DFT results

rVV10 predicts that Sn2WMoS8 [P3m1] has a volume of the conventional unit cell (12 atoms) of 249.5 Å³.
r2SCAN gives Ga3BAs4 [Cm, No. 8] a cell volume V (Z = 2) of 324.9 Å³.
r2SCAN predicts that BaCa2H6 [P-62m, No. 189] has a volume of the conventional unit cell of 126.6 Å³, a number of atoms in the cell of 9 and a volume per atom of 14.07 Å³.
r2SCANh gives Mg2ZnBe2Se5 [C2, No. 5] a unit cell volume (20 atoms) of 431.0 Å³.
WC predicts that Nb3WC2N2 [P3m1, No. 156] has a unit-cell volume of 84.07 Å³ and a number of formula units Z of 1.
r2SCAN gives ScZr2Ru [P4mm, No. 99] a unit cell volume of 81.72 Å³ and a number of formula units Z of 1.
AM05 gives diamond-cubic Ge a cell volume V of 185.9 Å³, a number of atoms in the cell of 8 and a volume per atom of 23.24 Å³.
r2SCAN predicts that Ag4NiAu [P4/mmm, No. 123] has a cell volume of 96.63 Å³, a number of atoms in the cell of 6 and a volume per atom of 16.10 Å³.
PET-OMat-S (machine-learned potential) predicts that Ni3B [Pnma] has a unit cell volume (16 atoms) of 150.2 Å³ and a volume per atom of 9.384 Å³.
r2SCAN+rVV10 gives BiSc4Te3 [Cmmm, No. 65] a conventional cell volume (Z = 2) of 408.8 Å³.
r2SCAN+U gives MnWI5 [Cmme, No. 67] a volume of the unit cell of 1242 Å³ and a number of formula units Z of 4.
r2SCAN gives L12 TiRh3 a conventional cell volume of 55.76 Å³ and a number of atoms in the cell of 4.
r2SCAN predicts that Al3N2P [P31m] has a unit cell volume of 159.0 Å³ and a number of formula units Z of 2.
PBE+D2 gives FePd [P-6m2] a cell volume of 26.86 Å³ and a number of atoms in the cell of 2.
r2SCAN+rVV10 predicts that TaS2 [P-3] has a volume of the conventional unit cell of 769.1 Å³, a number of atoms in the cell of 39 and a volume per atom of 19.72 Å³.
r2SCAN+rVV10 gives CrAlSe3 [Cmc21, No. 36] a unit cell volume (20 atoms) of 448.6 Å³.